Within PBE+D3(BJ), HfSSe [P3m1] is found to have a volume of the unit cell (3 atoms) of 68.58 Å³.
Cu₄TiTe₂S₂ [Fmm2] was studied in PET-OMAD-S (machine-learned potential), where its volume of the unit cell equals 709.9 Å³, its number of atoms in the cell equals 36 and its volume per atom equals 19.72 Å³.
Within MACE-MPA-0 (machine-learned potential), Sc₂GaAlN₄ [P4mm] is found to have a volume of the unit cell (8 atoms) of 84.17 Å³ and a volume per atom of 10.52 Å³.
Ag₃Cu₃NAs [Pmmm] was studied in PET-OMAD-S (machine-learned potential), where its volume of the unit cell equals 173.5 Å³ and its number of formula units Z equals 1.
Within r2SCAN+SOC, Hf₂Zr₂Zn₂In₅ [Pm] is found to have a volume of the unit cell of 226.4 Å³ and a number of atoms in the cell of 11.
Nb [Im-3m] was studied in LDA, where its volume of the unit cell equals 34.21 Å³ and its number of atoms in the cell equals 2.
HfZrSe₂Te₂ [Pm] was studied in PBE+D3(BJ), where its volume of the unit cell equals 159.0 Å³ and its number of atoms in the cell equals 6.
Within HSE06, Li₂Hf₃O₇ [P2₁/m] is found to have a volume of the unit cell of 311.8 Å³ and a number of atoms in the cell of 24.
Co [Fm-3m] was studied in r2SCAN, where its volume of the unit cell (4 atoms) equals 43.31 Å³ and its volume per atom equals 10.83 Å³.
GaAlO3 [Pm-3m] was studied in PBE, where its volume of the unit cell (5 atoms) equals 49.56 Å³.
HfSnO₄ [R3̄m] was studied in optB88-vdW, where its volume of the unit cell (hexagonal axes) equals 201.0 Å³ and its number of atoms in the cell equals 18.
Sc₄TiTe₃ [Pm3̄m] was studied in MACE-MPA-0 (machine-learned potential), where its volume of the unit cell (8 atoms) equals 199.1 Å³.
Within r2SCAN, La₄In₅ [P6₃/mcm] is found to have a volume of the unit cell of 551.0 Å³ and a number of atoms in the cell of 18.
Hf2ZnGa5 [Cmmm] was studied in LDA, where its volume of the unit cell (Z = 2) equals 257.7 Å³ and its volume per atom equals 16.11 Å³.
IrPd21Ge8Te6 [Cm] was studied in r2SCAN, where its volume of the unit cell equals 1260 Å³, its number of atoms in the cell equals 72 and its volume per atom equals 17.50 Å³.
Within r2SCAN+rVV10, Ba₆IrP₂Br₃ [C2/m] is found to have a volume of the unit cell of 856.6 Å³ and a number of formula units Z of 2.
ZrIr₂Ga [I4/mmm] was studied in HSE06, where its volume of the unit cell (8 atoms) equals 125.4 Å³.
Within PBEsol, SrSn₂Te₃ [P3̄m1] is found to have a volume of the unit cell (Z = 1) of 198.0 Å³.
Within GAM, Pt₂CuAl [Cmmm] is found to have a volume of the unit cell of 114.2 Å³ and a number of formula units Z of 2.
Within PBEsol, Mg₃ZnSe₄ [R3̄m] is found to have a volume of the unit cell (hexagonal axes, 24 atoms) of 474.2 Å³.
anti-ThCr2Si2-type La₂BiO₂ was studied in vdW-DF3-opt1, where its volume of the unit cell (10 atoms) equals 230.3 Å³.
t-zirconium oxide was studied in SevenNet-l3i5 (machine-learned potential), where its volume of the unit cell (6 atoms) equals 70.47 Å³.
Sr₂SiF₈ [C2/m] was studied in LDA, where its volume of the unit cell equals 294.4 Å³ and its number of atoms in the cell equals 22.
Within r2SCAN+rVV10, BaMgAl3 [I-4m2] is found to have a volume of the unit cell (10 atoms) of 249.4 Å³.